First-principles data

Calculations on Ca3Y2UAs6 in C2/m with r²SCAN+rVV10 yield a number of 4d electrons per yttrium atom in filled states of 1.9, a number of 6d electrons per uranium atom in filled states of 3.0, a number of 5f electrons per uranium atom in filled states of 2.7, a uranium 5f band centre (filled states only, valence band top at zero) of -0.58 eV, a number of 4s electrons per arsenic atom in filled states of 1.6 and an arsenic 4s band centre (filled states only, valence band top at zero) of -9.45 eV. With r2SCAN, we obtain for monoclinic Y3Mg4Cu2 in C2/m a number of 4d electrons per yttrium atom in filled states of 2.5, a DOS-weighted average of E − EF over occupied Y 4d states of -1.46 eV, a number of 3d electrons per copper atom in filled states of 9.7 and a DOS-weighted average of E − EF over occupied Cu 3d states of -3.39 eV. Calculations on rhombohedral K2AgSn3S8 in R3m with r²SCAN+rVV10 yield a number of 5p electrons per tin atom in filled states of 2.0, a number of 3p electrons per sulfur atom in filled states of 4.7 and a DOS-weighted average of E − EF over occupied S 3p states of -2.86 eV. Calculations on Ca6Mg2Rh in Fm-3m with r2SCAN yield a number of 4d electrons per rhodium atom in filled states of 9.2 and a DOS-weighted average of E − EF over occupied Rh 4d states of -2.25 eV. Calculations on monoclinic Rb2K3OsO6 in C2/m with r2SCAN yield a number of 4p electrons per rubidium atom in filled states of 5.9, a rubidium 4p band centre (filled states only, valence band top at zero) of -11.26 eV, a number of 3p electrons per potassium atom in filled states of 5.9, a potassium 3p band centre (filled states only, valence band top at zero) of -14.32 eV, a number of 5d electrons per osmium atom in filled states of 4.9 and an osmium 5d band centre (filled states only, valence band top at zero) of -6.11 eV. Calculations on tetragonal La2Ir4CuGe3 in P-4m2 with r2SCAN yield a number of 3d electrons per copper atom in filled states of 9.7, a DOS-weighted average of E − EF over occupied Cu 3d states of -2.95 eV, a number of 4s electrons per germanium atom in filled states of 1.4, a DOS-weighted average of E − EF over occupied Ge 4s states of -9.53 eV, a number of 4p electrons per germanium atom in filled states of 2.8 and a DOS-weighted average of E − EF over occupied Ge 4p states of -4.08 eV. Calculations on cubic spinel cobalt ferrite with r²SCAN+U yield a number of 3d electrons per cobalt atom in filled states of 7.2, a cobalt 3d band centre (filled states only, valence band top at zero) of -3.08 eV, a number of 3d electrons per iron atom in filled states of 5.7, an iron 3d band centre (filled states only, valence band top at zero) of -6.50 eV, a number of 2p electrons per oxygen atom in filled states of 5.2 and an oxygen 2p band centre (filled states only, valence band top at zero) of -3.86 eV. With r2SCAN, we obtain for monoclinic BaSn(PO4)2 in C2/m a number of 5p electrons per barium atom in filled states of 6.0, a barium 5p band centre (filled states only, valence band top at zero) of -10.09 eV, a number of 5s electrons per tin atom in filled states of 0.6, a tin 5s band centre (filled states only, valence band top at zero) of -8.15 eV, a number of 5p electrons per tin atom in filled states of 0.9 and a tin 5p band centre (filled states only, valence band top at zero) of -5.66 eV. Calculations on orthorhombic Rb(N2)(N3) in Pmmn with r²SCAN+rVV10 yield a number of 4p electrons per rubidium atom in filled states of 6.0, a rubidium 4p band centre (filled states only, valence band top at zero) of -9.68 eV, a number of 2p electrons per nitrogen atom in filled states of 3.2 and a nitrogen 2p band centre (filled states only, valence band top at zero) of -5.05 eV. With r2SCAN, we obtain for monoclinic RhPd3B2 in Pm a number of 4d electrons per rhodium atom in filled states of 8.3, a DOS-weighted average of E − EF over occupied Rh 4d states of -2.84 eV, a number of 4d electrons per palladium atom in filled states of 9.1, a DOS-weighted average of E − EF over occupied Pd 4d states of -3.53 eV, a number of 2p electrons per boron atom in filled states of 2.3 and a DOS-weighted average of E − EF over occupied B 2p states of -4.71 eV. With r2SCAN, we obtain for kappa-phase Hf9Mo4Fe a number of 5d electrons per hafnium atom in filled states of 3.0, a DOS-weighted average of E − EF over occupied Hf 5d states of -1.69 eV, a number of 4d electrons per molybdenum atom in filled states of 5.3, a DOS-weighted average of E − EF over occupied Mo 4d states of -2.04 eV, a number of 3d electrons per iron atom in filled states of 7.0 and a DOS-weighted average of E − EF over occupied Fe 3d states of -1.78 eV. With r2SCAN, we obtain for tetragonal Y2MnPt4Al3 in P-4m2 a number of 3p electrons per aluminum atom in filled states of 2.3 and a DOS-weighted average of E − EF over occupied Al 3p states of -3.52 eV. With r2SCAN, we obtain for monoclinic Au5Ge2Bi2 in C2/m a number of 5d electrons per gold atom in filled states of 9.6, a DOS-weighted average of E − EF over occupied Au 5d states of -4.93 eV, a number of 4s electrons per germanium atom in filled states of 1.7, a DOS-weighted average of E − EF over occupied Ge 4s states of -8.57 eV, a number of 4p electrons per germanium atom in filled states of 2.9 and a DOS-weighted average of E − EF over occupied Ge 4p states of -3.85 eV. Calculations on La3Ni2Ga4 in C2/m with r2SCAN yield a number of 4s electrons per gallium atom in filled states of 1.2, a DOS-weighted average of E − EF over occupied Ga 4s states of -6.23 eV, a number of 4p electrons per gallium atom in filled states of 2.2 and a DOS-weighted average of E − EF over occupied Ga 4p states of -2.01 eV. With r²SCAN+rVV10, we obtain for Ag2SnSbSe4 in I4/mmm a number of 4d electrons per silver atom in filled states of 9.8, a DOS-weighted average of E − EF over occupied Ag 4d states of -3.72 eV, a number of 5s electrons per tin atom in filled states of 1.7, a DOS-weighted average of E − EF over occupied Sn 5s states of -6.32 eV, a number of 5p electrons per tin atom in filled states of 1.9 and a number of 5s electrons per antimony atom in filled states of 1.9. Calculations on TiMoCo6 in Pmm2 with r2SCAN yield a number of 3d electrons per titanium atom in filled states of 3.0, a DOS-weighted average of E − EF over occupied Ti 3d states of -2.29 eV, a number of 4d electrons per molybdenum atom in filled states of 5.5, a DOS-weighted average of E − EF over occupied Mo 4d states of -3.06 eV, a number of 3d electrons per cobalt atom in filled states of 7.8 and a DOS-weighted average of E − EF over occupied Co 3d states of -2.56 eV. With r²SCAN+rVV10, we obtain for monoclinic Rb3Pb2CeSe6 in C2/m a number of 4f electrons per cerium atom in filled states of 1.0, a DOS-weighted average of E − EF over occupied Ce 4f states of -0.79 eV, a number of 4p electrons per selenium atom in filled states of 4.7 and a DOS-weighted average of E − EF over occupied Se 4p states of -1.51 eV. With r2SCAN, we obtain for Sr2PdGe in Amm2 a number of 4d electrons per palladium atom in filled states of 9.6, a DOS-weighted average of E − EF over occupied Pd 4d states of -3.03 eV, a number of 4s electrons per germanium atom in filled states of 1.7, a DOS-weighted average of E − EF over occupied Ge 4s states of -8.24 eV, a number of 4p electrons per germanium atom in filled states of 3.9 and a DOS-weighted average of E − EF over occupied Ge 4p states of -1.85 eV. With r2SCAN, we obtain for MnPd5Sn3 in P63/mcm a number of 3d electrons per manganese atom in filled states of 5.5, a DOS-weighted average of E − EF over occupied Mn 3d states of -3.12 eV, a number of 4d electrons per palladium atom in filled states of 9.4, a DOS-weighted average of E − EF over occupied Pd 4d states of -3.34 eV, a number of 5s electrons per tin atom in filled states of 1.4 and a DOS-weighted average of E − EF over occupied Sn 5s states of -8.20 eV. With r2SCAN, we obtain for cubic YSc7 in Fm-3m a number of 4d electrons per yttrium atom in filled states of 2.5, a DOS-weighted average of E − EF over occupied Y 4d states of -1.07 eV, a number of 3d electrons per scandium atom in filled states of 1.8 and a DOS-weighted average of E − EF over occupied Sc 3d states of -0.91 eV. Calculations on monoclinic Rb2NaYCl6 in P21/c with r²SCAN+rVV10 yield a number of 4p electrons per rubidium atom in filled states of 6.0, a rubidium 4p band centre (filled states only, valence band top at zero) of -8.18 eV, a number of 4d electrons per yttrium atom in filled states of 1.6, a number of 3p electrons per chlorine atom in filled states of 5.6 and a chlorine 3p band centre (filled states only, valence band top at zero) of -0.88 eV. With r²SCAN+U, we obtain for trigonal SrInPuCl6 in P-31c a number of 5s electrons per indium atom in filled states of 2.0, an indium 5s band centre (filled states only, valence band top at zero) of -2.04 eV, a number of 5p electrons per indium atom in filled states of 0.6, a number of 6d electrons per plutonium atom in filled states of 1.8, a number of 5f electrons per plutonium atom in filled states of 5.2 and a plutonium 5f band centre (filled states only, valence band top at zero) of -0.55 eV. With r2SCAN, we obtain for LaYIrZn in F-43m a number of 5d electrons per iridium atom in filled states of 8.1, a DOS-weighted average of E − EF over occupied Ir 5d states of -2.43 eV, a number of 3d electrons per zinc atom in filled states of 9.9 and a DOS-weighted average of E − EF over occupied Zn 3d states of -7.55 eV. With r2SCAN, we obtain for NiPd5Pt6 in Immm a number of 3d electrons per nickel atom in filled states of 8.6, a DOS-weighted average of E − EF over occupied Ni 3d states of -2.15 eV, a number of 4d electrons per palladium atom in filled states of 9.2, a DOS-weighted average of E − EF over occupied Pd 4d states of -2.86 eV, a number of 5d electrons per platinum atom in filled states of 9.0 and a DOS-weighted average of E − EF over occupied Pt 5d states of -3.21 eV. Calculations on Mg5Rh6In in Immm with r2SCAN yield a number of 4d electrons per rhodium atom in filled states of 8.8, a DOS-weighted average of E − EF over occupied Rh 4d states of -1.78 eV, a number of 5s electrons per indium atom in filled states of 1.2, a DOS-weighted average of E − EF over occupied In 5s states of -6.21 eV, a number of 5p electrons per indium atom in filled states of 2.3 and a DOS-weighted average of E − EF over occupied In 5p states of -3.24 eV. Calculations on monoclinic C12H8MnN4S2 in C2/c with r²SCAN+rVV10 yield a number of 1s electrons per hydrogen atom in filled states of 0.7, a hydrogen 1s band centre (filled states only, valence band top at zero) of -6.82 eV, a number of 3p electrons per sulfur atom in filled states of 4.3 and a sulfur 3p band centre (filled states only, valence band top at zero) of -2.97 eV. With r²SCAN+rVV10, we obtain for triclinic C2H6N8O3 in P-1 a number of 2p electrons per carbon atom in filled states of 1.9, a carbon 2p band centre (filled states only, valence band top at zero) of -6.41 eV, a number of 1s electrons per hydrogen atom in filled states of 0.5, a hydrogen 1s band centre (filled states only, valence band top at zero) of -7.65 eV, a number of 2p electrons per oxygen atom in filled states of 4.4 and an oxygen 2p band centre (filled states only, valence band top at zero) of -3.64 eV. With r2SCAN, we obtain for monoclinic Ag3Ga3Al2 in C2/m a number of 4d electrons per silver atom in filled states of 9.7, a DOS-weighted average of E − EF over occupied Ag 4d states of -5.63 eV, a number of 4s electrons per gallium atom in filled states of 1.3, a DOS-weighted average of E − EF over occupied Ga 4s states of -6.10 eV, a number of 4p electrons per gallium atom in filled states of 2.2 and a DOS-weighted average of E − EF over occupied Ga 4p states of -3.53 eV. With r²SCAN+U, we obtain for monoclinic Ba3CrTi2O9 in C2/m a number of 2p electrons per oxygen atom in filled states of 5.1 and an oxygen 2p band centre (filled states only, valence band top at zero) of -2.26 eV. Calculations on monoclinic ThTe2Br2 in C2/m with r²SCAN+rVV10 yield a number of 6d electrons per thorium atom in filled states of 2.4, a number of 5f electrons per thorium atom in filled states of 0.6, a thorium 5f band centre (filled states only, valence band top at zero) of -2.13 eV, a number of 5s electrons per tellurium atom in filled states of 1.8, a tellurium 5s band centre (filled states only, valence band top at zero) of -10.66 eV and a number of 5p electrons per tellurium atom in filled states of 4.1. With r2SCAN, we obtain for tetragonal SrAu2Al2 in P4/nmm a number of 5d electrons per gold atom in filled states of 9.6, a DOS-weighted average of E − EF over occupied Au 5d states of -5.33 eV, a number of 3p electrons per aluminum atom in filled states of 2.5 and a DOS-weighted average of E − EF over occupied Al 3p states of -2.96 eV. With r²SCAN+rVV10, we obtain for orthorhombic TlHg3Sb2Br3 in Pbcm a number of 6s electrons per thallium atom in filled states of 2.0, a thallium 6s band centre (filled states only, valence band top at zero) of -4.13 eV, a number of 6p electrons per thallium atom in filled states of 0.9, a number of 5d electrons per mercury atom in filled states of 9.9, a mercury 5d band centre (filled states only, valence band top at zero) of -6.47 eV and a number of 5s electrons per antimony atom in filled states of 1.7.